Simulation summary

Within DFT-r2SCAN, the (110) B20 nickel monosilicide surface (terminated by Si over NiSi) is found to have a scalar surface stress ½ Tr f (positive if tensile) of 3.6 N/m.